{"compound": "AlGe3C3N", "space_group": "Pm", "method": "DFT (LDA)", "average electron effective mass [m0]": 0.40}
{"compound": "Cu2Al2SeS3", "space_group": "C2", "system": "at 300 K", "method": "DFT-r2SCAN", "single-grain lattice thermal conductivity κl (a axis, 100 nm grain) [W/(m·K)]": 2.5, "phonon thermal conductivity in the b direction inside one 100 nm grain [W/(m·K)]": 2.3, "κL along c in a single 100 nm grain [W/(m·K)]": 2.3}
{"compound": "Li2MgBr4", "space_group": "Cmmm", "system": "Zn substituting for Mg, 1 in 8", "method": "DD-RSH-CAM", "computed maximum bandgap in the neighbourhood of the Fermi energy [eV]": 6.950, "computed energy gap between occupied and unoccupied states [eV]": 6.950}
{"compound": "ordered Sr0.5Ca0.5S", "space_group": "R-3m, #166", "method": "r2SCAN+rVV10 and r2SCAN", "αe": 1.60, "conduction-band polaron binding energy [meV]": 65, "polaronic electron mass [m0]": 0.58, "hole Fröhlich parameter αh": 2.10, "polaronic binding energy of a hole [meV]": 86, "hole polaron effective mass [m0]": 1.2}
{"compound": "VRu2Ir", "space_group": "P1, #1", "method": "DFT-r2SCAN", "total magnetic moment per atom [μ_B/atom]": 0.0}
{"compound": "Ni3In", "space_group": "Pm-3m, #221", "system": "compare: mixture", "method": "RPBE against the same mixture relaxed again", "energy above the competing-phase mixture (RPBE) [meV per atom]": 56}
{"compound": "ScPd2Si2", "space_group": "Cmc2_1, #36", "method": "DFT-r2SCAN", "450 nm reflectance [%]": 43, "550 nm reflectance [%]": 48, "633 nm reflectance [%]": 52, "650 nm reflectance [%]": 52}
{"compound": "Be9Al22Si9As40", "space_group": "P2", "method": "DFT-HSE06", "volume [Å³ per atom]": 21}
{"compound": "Y4GeO8", "space_group": "Pnma, #62", "system": "yttrium vacancy, Wyck. 4c, x/a = 0.22, y/b = 0.25, z/c = 0.03", "method": "r2SCAN with HSE06 band edges", "trap level Et − Ev (+/0) [eV]": 0.60, "donor ionization energy (+/0) [eV]": 4.40, "trap level Et − Ev (2-/3-) [eV]": 1.82, "trap depth Ec − Et (2-/3-) [eV]": 3.18}
{"compound": "HfV2H4", "space_group": "I4_1/a, #88", "method": "DFT-r2SCAN", "magnitude of CQ(V) [MHz]": 7.38, "max. NQR freq. (V) [MHz]": 1.58, "electric field gradient (EFG) Vzz at hydrogen nuclei [×10²¹ V/m²]": 0.23, "hydrogen electric field gradient (EFG) asymmetry parameter": 0.44, "magnitude of CQ(H) [MHz]": 0.016, "max. NQR freq. (H) [MHz]": 0.014}
{"compound": "Rb3Li2TiF9", "space_group": "P-3m1, #164", "method": "DFT-r2SCAN", "mean Rb Bader volume [Å^3]": 23.4, "mean Li Bader volume [Å^3]": 3.4, "mean Ti Bader volume [Å^3]": 6.4, "mean F Bader volume [Å^3]": 15.5}
{"compound": "MnAg2", "space_group": "P4/nmm", "system": "on the lattice of TiAg2", "method": "SevenNet-l3i5 (machine-learned potential)", "softest optical mode frequency at q = 0 (negative if unstable) [cm⁻¹]": 55.67}
{"compound": "amorphous Sn42Ga29In15Zn14 oxide", "method": "r2SCAN+rVV10", "remark": "a learned potential made the glass", "density d [g/cm3]": 6.28}
{"compound": "SrAg2Ga3", "space_group": "P6/mmm, #191", "method": "PET-OMat-S (machine-learned potential)", "elastic stiffness coefficient c44 [GPa]": 26.37, "Poisson's ratio (Voigt–Reuss–Hill average)": 0.314, "isotropic aggregate VP [km s⁻¹]": 3.648, "transverse elastic wave velocity in the polycrystal [km s⁻¹]": 1.899, "Debye temperature (elastic) [K]": 229.3}
{"compound": "Si2BC2P", "space_group": "Cmc21", "method": "r2SCAN+rVV10", "modulus of elasticity in shear [GPa]": 190, "elastic modulus [GPa]": 435}
{"compound": "PtS2 on WS2", "method": "r2SCAN+rVV10", "areal binding energy [meV/Å^2]": 16.19, "interlayer distance d [angstrom]": 3.41, "interface dipole Δ [eV]": 0.035}